## La2YScO6 in P-6m2
DD-PBE0+SOC results
calculated band gap: 4.03 eV

## Ag6TeO8 in R-3
HSE06 results
calculated least direct gap: 0.71 eV

## tetradymite-type Sb2Te2S in R-3m, temperature: 600, bands: hse06, carriers: electrons, doping: 19
perturbation theory (r2SCAN) results
electronic permittivity, as AMSET was given it: 21.1

## Al7BN8 in Cm
r2SCAN results
electron density of states mass: 0.47 m_e
effective density of conduction states at 300 K: 8.1e+18 per cm³
distance to the next conduction band: 1.10 eV
hole mass: 1.3 m_e
hole density of states mass: 2.0 m_e
effective density of valence states at 300 K: 7.2e+19 per cm³

## CsKSiF6 in P312
r2SCAN results
energy of formation: -3.36 eV per atom

## 2H-NbSe2
rev-vdW-DF2 results
remark: doubtful: a label or description may not fit the structure that was computed
energy of formation: -0.87 eV per atom

## MoGaMgO4 in Imma
HSE06 results
calculated least direct gap: 2.93 eV

## Mg0.25Sc0.75B2 in P6/mmm, chemically disordered alloy
r2SCAN results
volume: 9.9 Å³ per atom